{"formula": "Ti2TaAl", "sg": "Cmcm", "xc": "r2SCAN meta-GGA", "principal EFG component Vzz at the Ti site [×10²¹ V/m²]": 3.10, "ηQ(Ti)": 0.27, "size of the Ti NMR quadrupolar coupling CQ [MHz]": 18.5, "highest Ti NQR frequency [MHz]": 3.94, "principal EFG component Vzz at the Ta site [×10²¹ V/m²]": 4.81, "ηQ(Ta)": 0.97}
{"formula": "Zr3Pd", "sg": "Cmcm", "xc": "r2SCAN meta-GGA", "principal EFG component Vzz at the Pd site [×10²¹ V/m²]": 12.2, "ηQ(Pd)": 0.02, "size of the Pd NMR quadrupolar coupling CQ [MHz]": 195, "highest Pd NQR frequency [MHz]": 58.4}